First-principles data

When GaTi$_3$O [Cmcm] (spin-orbit: if heavy) is calculated with anisotropic Eliashberg theory in r2SCAN, the anisotropic Eliashberg T$_c$ (r2SCAN, with any spin-orbit correction) is 3.3 K.
When MgGeN2 [R-3m] (-0.5% uniaxial strain along [1-100]) is calculated with r²SCAN, the E$_{strain}$ is 0.314 meV/atom and the σ$_{uniaxial}$ (tensile > 0) is -2.152 GPa.
We ran r2SCAN+rVV10 on UOBr [R$\bar{3}$m] and found that its real part of the dielectric function at 633 nm is 3.4 and its imaginary part of the relative permittivity at 633 nm is 4.6.
When MnAl2 [Fddd] is calculated with OFR2, the density of states N(E) averaged over approximately E$_F$ ± 0.2 eV is 0.354 states/eV per atom, the spin polarisation near the Fermi level is -95.30 % and the highest spin moment of any atom is 1.241 μ_B.